Simulation summary

[r²SCAN] tetragonal AlRh4Zn3 (P4/mmm): elongation ratio of the Wulff shape = 1, flatness of the equilibrium crystal habit = 1.02, mean surface energy of the equilibrium morphology = 2.05 J m⁻², formation energy of a 5 nm nanoparticle = -0.437 eV atom⁻¹, sphericity Ψ of the equilibrium particle shape = 0.94
[r²SCAN] monoclinic Ca2IrK2O6 (C2/m): elongation ratio of the Wulff shape = 1.08, flatness of the equilibrium crystal habit = 1.739, Wulff area fraction of the main facet family = 38 %, mean surface energy of the equilibrium morphology = 0.60 J m⁻², formation energy of a 5 nm nanoparticle = -1.908 eV atom⁻¹, sphericity Ψ of the equilibrium particle shape = 0.85
[r²SCAN+rVV10] TlGd4Al3Ta2O16 (C2/c): elongation ratio of the Wulff shape = 1, flatness of the equilibrium crystal habit = 3.76, Wulff area fraction of the main facet family = 66 %, mean surface energy of the equilibrium morphology = 0.85 J m⁻², formation energy of a 5 nm nanoparticle = -3.282 eV atom⁻¹, sphericity Ψ of the equilibrium particle shape = 0.69
[r²SCAN] orthorhombic CoLa2O4 (Cmce): elongation ratio of the Wulff shape = 1.092, flatness of the equilibrium crystal habit = 1.06, Wulff area fraction of the main facet family = 32 %, mean surface energy of the equilibrium morphology = 1.02 J m⁻², formation energy of a 5 nm nanoparticle = -2.834 eV atom⁻¹, sphericity Ψ of the equilibrium particle shape = 0.95
[r²SCAN] MgCoSi2 (Cmcm): elongation ratio of the Wulff shape = 1.02, flatness of the equilibrium crystal habit = 1.07, Wulff area fraction of the main facet family = 19 %, mean surface energy of the equilibrium morphology = 1.442 J m⁻², formation energy of a 5 nm nanoparticle = -0.139 eV atom⁻¹, sphericity Ψ of the equilibrium particle shape = 0.96